| formula | space group | functional | result |
|---|---|---|---|
| Bi2TiZr2Sc | I4mm | DFT (r2SCAN) | mean Bader charge (Sc) 1.36 e; mean Bader charge (Zr) 0.57 e; mean Bader charge (Ti) 0.85 e; mean Bader charge (Bi) -1.68 e |
| Rh2SbTe3 | Pm | DFT (r2SCAN) | mean Bader charge (Rh) -0.30 e; mean Bader charge (Sb) 0.43 e; mean Bader charge (Te) 0.05 e |
| Nb2Li6O7 | P-1 | DFT (r2SCAN) | mean Bader charge (Li) 0.90 e; mean Bader charge (Nb) 2.35 e; mean Bader charge (O) -1.44 e |
| α-silver gallium oxide | R-3m | DFT (r2SCAN) | mean Bader charge (Ag) 0.52 e; mean Bader charge (Ga) 1.99 e; mean Bader charge (O) -1.26 e |
| PbKCsO3 | C2/c | DFT (r2SCAN) | mean Bader charge (Cs) 0.84 e; mean Bader charge (K) 0.84 e; mean Bader charge (Pb) 1.92 e; mean Bader charge (O) -1.20 e |
| K2Se3 | Cmc21 | r2SCAN+rVV10 | mean Bader charge (K) 0.80 e; mean Bader charge (Se) -0.54 e |
| ThRbTe2Br | P21/m | r2SCAN+rVV10 | mean Bader charge (Rb) 0.82 e; mean Bader charge (Th) 2.13 e; mean Bader charge (Te) -1.12 e; mean Bader charge (Br) -0.71 e |
| potassium tetraselenoantimonate (K3SbSe4) | R3c | r2SCAN+rVV10 | mean Bader charge (K) 0.81 e; mean Bader charge (Sb) 1.18 e; mean Bader charge (Se) -0.90 e |
| NbSeF9 | R3 | r2SCAN+rVV10 | mean Bader charge (Nb) 3.16 e; mean Bader charge (Se) 2.54 e; mean Bader charge (F) -0.63 e |
| VNbSi | Pnma | DFT (r2SCAN) | mean Bader charge (Nb) 0.85 e; mean Bader charge (V) 0.65 e; mean Bader charge (Si) -1.49 e |
| Fr6H5I | C2/m | r2SCAN+rVV10 | mean Bader charge (Fr) 0.77 e; mean Bader charge (H) -0.76 e; mean Bader charge (I) -0.80 e |
| LaYGeS | R3m | r2SCAN+rVV10 | mean Bader charge (La) 1.59 e; mean Bader charge (Y) 1.78 e; mean Bader charge (Ge) -1.88 e; mean Bader charge (S) -1.48 e |
| CoPd2Se4 | Imma | DFT (r2SCAN) | mean Bader charge (Co) 0.57 e; mean Bader charge (Pd) 0.20 e; mean Bader charge (Se) -0.24 e |
| LiAgHgI4 | I-4 | r2SCAN+rVV10 | mean Bader charge (Li) 0.89 e; mean Bader charge (Ag) 0.33 e; mean Bader charge (Hg) 0.45 e; mean Bader charge (I) -0.42 e |
| Al7Ag2Sc3 | R-3m | DFT (r2SCAN) | mean Bader charge (Sc) 1.44 e; mean Bader charge (Ag) -1.60 e; mean Bader charge (Al) -0.16 e |
| NaH4F5 | I41/a | DFT (r2SCAN) | mean Bader charge (Na) 0.93 e; mean Bader charge (H) 0.75 e; mean Bader charge (F) -0.79 e |
| Y5Ir2Ag | I4/mcm | DFT (r2SCAN) | mean Bader charge (Y) 1.44 e; mean Bader charge (Ir) -2.59 e; mean Bader charge (Ag) -2.02 e |
| GaCo8Y3 | R3m | DFT (r2SCAN) | mean Bader charge (Y) 1.50 e; mean Bader charge (Co) -0.54 e; mean Bader charge (Ga) -0.19 e |
| SrLaAu10 | Pmmm | DFT (r2SCAN) | mean Bader charge (Sr) 1.50 e; mean Bader charge (La) 1.79 e; mean Bader charge (Au) -0.33 e |
| RhNiSc | Imma | DFT (r2SCAN) | mean Bader charge (Sc) 1.56 e; mean Bader charge (Ni) -0.46 e; mean Bader charge (Rh) -1.11 e |
| ZrNa8Si6O18 | R-3m | DFT (r2SCAN) | mean Bader charge (Na) 0.89 e; mean Bader charge (Zr) 2.77 e; mean Bader charge (Si) 3.32 e; mean Bader charge (O) -1.66 e |
| FrBe2BO3F2 | R32 | DFT (r2SCAN) | mean Bader charge (Fr) 0.95 e; mean Bader charge (Be) 1.77 e; mean Bader charge (B) 2.42 e; mean Bader charge (O) -1.69 e; mean Bader charge (F) -0.92 e |
| Ag2Mg4Y | Cmmm | DFT (r2SCAN) | mean Bader charge (Y) 1.71 e; mean Bader charge (Mg) 0.85 e; mean Bader charge (Ag) -2.55 e |
| Al4PtIr3Y2 | P-4m2 | DFT (r2SCAN) | mean Bader charge (Y) 1.84 e; mean Bader charge (Ir) -3.12 e; mean Bader charge (Pt) -2.06 e; mean Bader charge (Al) 1.93 e |
| SnCaTeO6 | P-31c | DFT (r2SCAN) | mean Bader charge (Ca) 1.69 e; mean Bader charge (Sn) 2.57 e; mean Bader charge (Te) 3.42 e; mean Bader charge (O) -1.28 e |
| Ag2CoLa6 | P21/c | DFT (r2SCAN) | mean Bader charge (La) 0.83 e; mean Bader charge (Co) -1.55 e; mean Bader charge (Ag) -1.73 e |
| Ca3Pd2Au9 | Immm | DFT (r2SCAN) | mean Bader charge (Ca) 1.49 e; mean Bader charge (Pd) -0.18 e; mean Bader charge (Au) -0.46 e |
| PdRuCaSi2 | I-4m2 | DFT (r2SCAN) | mean Bader charge (Ca) 1.41 e; mean Bader charge (Ru) -0.88 e; mean Bader charge (Pd) -0.90 e; mean Bader charge (Si) 0.18 e |
| ScMgZrIn | Pmmm | DFT (r2SCAN) | mean Bader charge (Sc) 1.18 e; mean Bader charge (Mg) 1.14 e; mean Bader charge (Zr) -0.21 e; mean Bader charge (In) -2.12 e |
| YSc4Mg5 | P4/mmm | DFT (r2SCAN) | mean Bader charge (Y) 0.98 e; mean Bader charge (Sc) 0.90 e; mean Bader charge (Mg) -0.92 e |
| PmRbTe2 | R-3m | r2SCAN+rVV10 | mean Bader charge (Rb) 0.78 e; mean Bader charge (Pm) 1.78 e; mean Bader charge (Te) -1.28 e |
| Au2Cu3Pd4 | C2/m | DFT (r2SCAN) | mean Bader charge (Pd) -0.10 e; mean Bader charge (Cu) 0.32 e; mean Bader charge (Au) -0.28 e |